- Sr₂Au₃Sn₄Ge (P4̄m2): r2SCAN meta-GGA real part of the dielectric constant at a wavelength of 633 nm -0.17, imaginary permittivity ε″ at 633 nm 17
- Pd₄AuSb (C2/m): r2SCAN meta-GGA real part of the dielectric constant at a wavelength of 633 nm -9.2, imaginary permittivity ε″ at 633 nm 19
- ScAgInSn (Pmmm): r2SCAN meta-GGA real part of the dielectric constant at a wavelength of 633 nm -11, imaginary permittivity ε″ at 633 nm 27
- Ti₂WRh₉ (P4/mmm): r2SCAN meta-GGA real part of the dielectric constant at a wavelength of 633 nm 5.0, imaginary permittivity ε″ at 633 nm 47